First-principles data

1. LiTaIrAl (space group F-43m, cubic), (001) plane strained biaxially by +4.5%, remaining dimensions unchanged: r²SCAN+D3(BJ) lowest optical phonon at the zone centre (negative if imaginary) 138.8 cm⁻¹, mean electronic relative permittivity 19.15, long-wavelength refractive index (mean over directions) 4.376
2. YbPt5 (space group P6/mmm, hexagonal): DFT-PBEsol volume 17.6 Å³/atom
3. Mg5SeS4 (space group I4/mmm, tetragonal), S(Se) center, defect formation energy minimized over growth conditions: r²SCAN with HSE06 band edges (remark: Its formation energy is below zero at every Fermi level, so either the crystal takes up this defect in bulk, or a competing phase that would limit it isn't listed) formation energy with Fermi level at valence band top (charge +2) 0.16 eV, formation energy with Fermi level at valence band top (charge +1) -0.21 eV, formation energy with Fermi level at valence band top (charge 0) -0.12 eV
4. KCaMnCl6 (space group C2/c, monoclinic): r²SCAN+U+rVV10 shifted to the HSE06 gap refractive index at long wavelengths 1.75, electronic permittivity 3.05, refractive index at 589 nm 1.81, birefringence at long wavelengths 0.161, birefringence at 589 nm 0.270, onset of direct absorption at 1 per μm 1.89 eV